Computed values

Hf₃C₂Si [P6₃/mmc, hexagonal] by PBEsol -> heat of formation -0.93 eV/atom
ScPtGa2 [Cmcm], (021) surface, ending in Sc over 2 Ga by r²SCAN -> E_vac − E_F 3.92 eV
alpha-NaFeO2-type KBiS₂, Hᵢ center by r2SCAN+rVV10 with HSE06 band edges -> transition level ε(-/+) measured from the VBM 1.89 eV, transition level ε(-/+) measured down from the CBM 0.25 eV
Ti3TaNi12 [P4/mmm] by r²SCAN -> electron occupation of the 3d subshell per titanium atom 2.9, occupied Ti 3d band centre relative to E_F -3.47 eV, electron occupation of the 5d subshell per tantalum atom 4.1, occupied Ta 5d band centre relative to E_F -4.28 eV, electron occupation of the 3d subshell per nickel atom 8.8, occupied Ni 3d band centre relative to E_F -2.93 eV
BeGaAlSe4 [I-4], at 600 K by r²SCAN -> κ_lat 6.1 W/m-K, κ_L (isotopically pure) 6.2 W/m-K, phonon thermal conductivity for a grain size of 100 nm 3.6 W/m-K, lattice contribution to the thermal diffusivity 3.4 mm²/s, constant-volume volumetric heat capacity ρc_v 1.78 MJ/(m³ K), mode-heat-capacity-weighted average anharmonic linewidth as a percentage of frequency 1.7
Nb₂Fe₃Ir [P6₃/mmc, hexagonal] by r²SCAN -> real dielectric function ε_1(633 nm) -2.9, ε″(633 nm) 29
LaPtSi [P-6m2, hexagonal] by r²SCAN -> volume 22.4 A^3/atom
SmYS2I2 [Pmm2] by r2SCAN+rVV10 (remark: 4f levels left out) -> ΔE_hull 18 meV per atom, ρ 4.42 g/cm³, formation enthalpy with spin-orbit coupling -2.053 eV/atom
CrSnO4 [Cmmm], (100) surface, ending in O over CrSnO2 by r²SCAN -> vertical relaxation of surface oxygen (negative towards the centre of the slab) 0.08 angstrom
Sn₃Si₅ [I-42m, tetragonal] by vdW-DF3-opt2 -> theoretical min. direct gap 0.646 eV
MoSi2-type Au₂Al [I4/mmm, tetragonal] by PET-MAD-S 1.6 (machine-learned potential) -> bulk modulus B 130 GPa
Cu₂AlSi₂ [P4/nmm, tetragonal], (112) surface by r²SCAN -> surface formation energy 0.90 J/m^2
Mg₃AgAl₃Ge₂ [P-62m, hexagonal] by r²SCAN -> reflectivity at 450 nm 65 %, reflectivity at 550 nm 57 %, reflectivity at 633 nm 63 %, reflectivity at 650 nm 64 %
Y₃InN [Pm-3m, cubic], (001) biaxial strain, ε = +2.25% by PBEsol -> N(E) within ~0.2 eV of E_F 0.402 states/eV per atom, free-carrier plasma energy averaged over all directions 3.070 eV, in-plane Drude plasma frequency 3.110 eV, bare c-axis plasma frequency ω_p,c 2.987 eV, ρ_0λ averaged over transport directions 23.24 10⁻¹⁶ Ω m², basal-plane ρλ 22.62 10⁻¹⁶ Ω m²
InRhO₃ perovskite by DD-r2SCANH with spin-orbit coupling -> theoretical energy band gap 2.02 eV
Cu₂NiV₃(PO₄)₆ [P1, triclinic] by r2SCAN+U -> heat of formation -2.20 eV/atom
PbSnS2 [R-3m], +1.5% biaxial strain in the (0001) plane by PBEsol -> lowest zone-center optical phonon frequency (negative if imaginary) 18.30 cm^-1
CuZn(110)/VN(001) (rock salt type) stack by r2SCAN+rVV10 -> interface separation energy 1.55 J/m^2, W_ad (capped at 2γ_metal) 1.55 J/m^2, contact angle 92.3 degrees, interfacial distance 2.24 angstrom
YInSeS [P-6m2, hexagonal] by r2SCAN+rVV10 and r2SCAN -> averaged LO-phonon energy E_LO 23 meV
V₅Te₈ [C2/m, monoclinic] by PBEsol+DMFT -> long-time d-shell moment in the paramagnet (maximum over sites) 2.288 μ_B, maximum short-time (τ = 0) d-shell moment 2.696 μ_B
TiNiBi [Pmma, orthorhombic] by r2SCAN+rVV10 -> average QTAIM atomic volume of Ti 10.9 Å^3, average QTAIM atomic volume of Ni 15.1 Å^3, average QTAIM atomic volume of Bi 33.9 Å^3
Cu₂Ru₃O₈ [C2/m, monoclinic] by PBEsol+U -> highest polar longitudinal optical phonon frequency 738 cm^-1
BaTi0.25Hf0.75O3/BaSnO3 heterostructure on BaTi0.25Hf0.75O3(001) by a dielectric-dependent hybrid + SOC -> barrier height for holes going from BaTi0.25Hf0.75O3 to BaSnO3 0.266 eV, theoretical E_g(BaTi0.25Hf0.75O3) 4.409 eV, theoretical E_g(BaSnO₃) 3.028 eV
CuC₄N₂H₄Cl₂ [C2/m, monoclinic] by r2SCAN+rVV10 -> phonon cut-off frequency ν_max 3230 cm^-1, average phonon frequency ⟨ω⟩ 936 cm^-1, θ_D (from mean phonon frequency) 1795 K, largest gap in the phonon spectrum 1589 cm^-1, zero-point vibrational energy 174.0 meV per atom, constant-volume specific heat capacity at 298 K 0.719 J/g·K